{"compound": "VCdBr4", "space_group": "C2/m", "method": "TASK", "net magnetic moment [μB/atom]": 0.50}
{"compound": "CeRhGe", "space_group": "No. 62", "method": "r²SCAN", "net magnetic moment [μB/atom]": 0.00}
{"compound": "Ru6Co6CuNi3", "space_group": "No. 42", "method": "GGA-PBEsol", "net magnetic moment [μB/atom]": 0.61}
{"compound": "CoGaNbS4", "space_group": "Pc", "method": "r2SCAN+rVV10", "net magnetic moment [μB/atom]": 0.00}
{"compound": "spessartine (Mn3Al2Si3O12)", "method": "HSE06+D3", "remark": "D3 may have made this false; in its own antiferromagnetic order", "net magnetic moment [μB/atom]": 0.00}
{"compound": "K3SrNp2O9", "space_group": "P-3m1", "method": "r²SCAN", "net magnetic moment [μB/atom]": 0.00}
{"compound": "NiTa3S6", "space_group": "P6322", "method": "r²SCAN", "net magnetic moment [μB/atom]": 0.00}
{"compound": "Ba3NbBi3O", "space_group": "Pnma", "method": "r2SCANh", "net magnetic moment [μB/atom]": 0.00}
{"compound": "Hf4GaC2", "space_group": "No. 194", "method": "r²SCAN", "net magnetic moment [μB/atom]": 0.00}
{"compound": "Cr9Si2O15(CH3)2(BO3)", "space_group": "No. 143", "method": "r2SCAN+U+rVV10", "net magnetic moment [μB/atom]": 0.00}
{"compound": "Tl4CrBr6", "space_group": "No. 128", "method": "r2SCAN+U+rVV10", "net magnetic moment [μB/atom]": 0.00}
{"compound": "SrScTiPt2", "space_group": "No. 119", "method": "r²SCAN", "net magnetic moment [μB/atom]": 0.00}